{"compound": "HgZn3Se4", "space_group": "Pmn21", "system": "(110) surface plane, Se-terminated, with Zn and Se beneath", "method": "r2SCAN+rVV10", "γ_surf [J/m2]": 0.48}
{"compound": "Ca3PbSe4", "space_group": "I4/mmm", "system": "(102) surface plane", "method": "r2SCAN+rVV10", "γ_surf [J/m2]": 0.65}
{"compound": "Na2Ga2S3", "space_group": "C2/m", "system": "(131) surface", "method": "r2SCAN+rVV10", "γ_surf [J/m2]": 0.53}
{"compound": "Nb15Al3Sn2", "space_group": "R32", "system": "(10-11) surface plane", "method": "r2SCAN", "γ_surf [J/m2]": 2.12}
{"compound": "Mg8Cd15Zn8PtO32", "space_group": "C2/m", "system": "(110) surface plane", "method": "r2SCAN", "γ_surf [J/m2]": 0.79}
{"compound": "Sc3Pt2AuSnSb2", "space_group": "P3m1", "system": "(01-13) surface", "method": "r2SCAN", "remark": "may be polar", "γ_surf [J/m2]": 1.49}
{"compound": "LaPdAl2", "space_group": "Cmcm", "system": "(001) surface plane, Al-terminated, with LaPd beneath", "method": "r2SCAN", "γ_surf [J/m2]": 1.41}
{"compound": "Rb5Au3O2", "space_group": "Pbam", "system": "(100) surface plane, 14.6 Å film", "method": "AM05", "remark": "doubtful: it includes the strain energy of another functional's geometry", "γ_surf [J/m2]": 0.28}
{"compound": "ScIrCoGa", "space_group": "F-43m", "system": "(110) surface, 8.6 Å film", "method": "PBEsol", "γ_surf [J/m2]": 1.91}
{"compound": "Pd2PtGe2", "space_group": "Cmc21", "system": "(100) surface plane, 3.8 Å film", "method": "HSE06", "remark": "doubtful: it includes the strain energy of another functional's geometry", "γ_surf [J/m2]": 1.26}
{"compound": "SiPN3", "space_group": "Pmn21", "system": "(110) surface plane", "method": "r2SCAN", "γ_surf [J/m2]": 1.32}
{"compound": "ZrFe5Si3", "space_group": "P21/m", "system": "(101) surface plane", "method": "r2SCAN", "γ_surf [J/m2]": 2.21}
{"compound": "AgAsO2", "space_group": "C2", "system": "(100) surface plane", "method": "r2SCAN", "γ_surf [J/m2]": 0.36}
{"compound": "HgCdPo2", "space_group": "Pnma", "system": "(100) surface", "method": "r2SCAN+rVV10", "γ_surf [J/m2]": 0.21}
{"compound": "Ca3Zn2Ge4", "space_group": "C2/m", "system": "(010) surface plane, 4.2 Å film", "method": "r2SCAN", "γ_surf [J/m2]": 0.94}
{"compound": "Cd5O2(PO4)2", "space_group": "P21/c", "system": "(010) surface plane", "method": "r2SCAN+rVV10", "γ_surf [J/m2]": 1.01}